Calculated properties

r²SCAN+rVV10 run on TlPu2Cl6 (P-31m) finished: distance to the convex hull = 97 meV/atom, cohesive energy E_c = 4.10 eV/atom, density of states at the Fermi level = 0.62 per eV per atom, bare Sommerfeld coefficient = 13.23 mJ/(mol K²), mass density = 5.07 g/cm3, E_form (SOC) = -2.070 eV/atom
DFT-r2SCAN run on MnPd4Au3 (I4/mmm) finished: distance to the convex hull = 6 meV/atom, cohesive energy E_c = 4.00 eV/atom, density of states at the Fermi level = 0.37 per eV per atom, bare Sommerfeld coefficient = 6.96 mJ/(mol K²), mass density = 14.04 g/cm3, E_form (SOC) = -0.265 eV/atom
DFT-r2SCAN run on HfZrTiPd4As4 (Pm) finished: distance to the convex hull = 17 meV/atom, cohesive energy E_c = 4.89 eV/atom, density of states at the Fermi level = 0.14 per eV per atom, bare Sommerfeld coefficient = 3.5 mJ/(mol K²), mass density = 8.92 g/cm3, E_form (SOC) = -0.834 eV/atom
DFT-r2SCAN run on Mg2CuAgBi2 (Pm) finished: distance to the convex hull = 40 meV/atom, cohesive energy E_c = 2.60 eV/atom, density of states at the Fermi level = 0.15 per eV per atom, bare Sommerfeld coefficient = 2.16 mJ/(mol K²), mass density = 7.63 g/cm3, E_form (SOC) = -0.115 eV/atom
DFT-r2SCAN run on Sc5SnGe2 (I4/mcm) finished: distance to the convex hull = 46 meV/atom, cohesive energy E_c = 4.71 eV/atom, density of states at the Fermi level = 0.74 per eV per atom, bare Sommerfeld coefficient = 13.92 mJ/(mol K²), mass density = 4.74 g/cm3, E_form (SOC) = -0.818 eV/atom
r²SCAN+rVV10 run on Ag6MoBr12 (R-3) finished: distance to the convex hull = 28 meV/atom, cohesive energy E_c = 2.70 eV/atom, density of states at the Fermi level = 0.25 per eV per atom, bare Sommerfeld coefficient = 11.0 mJ/(mol K²), mass density = 5.58 g/cm3
DFT-r2SCAN run on FeNiRh (Imm2) finished: distance to the convex hull = 97 meV/atom, cohesive energy E_c = 4.99 eV/atom, density of states at the Fermi level = 0.71 per eV per atom, bare Sommerfeld coefficient = 5.04 mJ/(mol K²), mass density = 9.64 g/cm3
DFT-r2SCAN run on Ba2Sr3Ag2 (C2/m) finished: distance to the convex hull = 22 meV/atom, cohesive energy E_c = 2.32 eV/atom, density of states at the Fermi level = 0.76 per eV per atom, bare Sommerfeld coefficient = 12.53 mJ/(mol K²), mass density = 4.03 g/cm3
r²SCAN+rVV10 run on InSbTe2 (R-3m) finished: distance to the convex hull = 89 meV/atom, cohesive energy E_c = 2.81 eV/atom, density of states at the Fermi level = 0.05 per eV per atom, bare Sommerfeld coefficient = 0.48 mJ/(mol K²), mass density = 6.52 g/cm3, E_form (SOC) = -0.195 eV/atom
DFT-r2SCAN run on PdAuSnSb (P3m1) finished: distance to the convex hull = 11 meV/atom, cohesive energy E_c = 3.61 eV/atom, density of states at the Fermi level = 0.37 per eV per atom, bare Sommerfeld coefficient = 3.52 mJ/(mol K²), mass density = 10.38 g/cm3, E_form (SOC) = -0.282 eV/atom
DFT-r2SCAN run on BaMgRhSi (P4/nmm) finished: distance to the convex hull = 93 meV/atom, cohesive energy E_c = 4.03 eV/atom, density of states at the Fermi level = 0.35 per eV per atom, bare Sommerfeld coefficient = 3.28 mJ/(mol K²), mass density = 4.43 g/cm3
DFT-r2SCAN run on Mn3Pd5 (P4/mmm) finished: distance to the convex hull = 20 meV/atom, cohesive energy E_c = 4.23 eV/atom, density of states at the Fermi level = 0.25 per eV per atom, bare Sommerfeld coefficient = 4.80 mJ/(mol K²), mass density = 9.80 g/cm3
DFT-r2SCAN run on U6ON5 (C2/m) finished: distance to the convex hull = 15 meV/atom, cohesive energy E_c = 6.67 eV/atom, density of states at the Fermi level = 0.62 per eV per atom, bare Sommerfeld coefficient = 17.6 mJ/(mol K²), mass density = 14.24 g/cm3, E_form (SOC) = -1.742 eV/atom
r²SCAN+rVV10 run on SrGaAs (Pnma) finished: distance to the convex hull = 19 meV/atom, cohesive energy E_c = 3.64 eV/atom, density of states at the Fermi level = 0.05 per eV per atom, bare Sommerfeld coefficient = 0.33 mJ/(mol K²), mass density = 5.02 g/cm3
DFT-r2SCAN run on Ba2Mg4AlGe3 (P-4m2) finished: distance to the convex hull = 63 meV/atom, cohesive energy E_c = 3.06 eV/atom, density of states at the Fermi level = 0.34 per eV per atom, bare Sommerfeld coefficient = 8.0 mJ/(mol K²), mass density = 4.08 g/cm3
DFT-r2SCAN run on V3Cr2Ga (P4/mmm) finished: distance to the convex hull = 87 meV/atom, cohesive energy E_c = 4.07 eV/atom, density of states at the Fermi level = 0.68 per eV per atom, bare Sommerfeld coefficient = 9.66 mJ/(mol K²), mass density = 6.79 g/cm3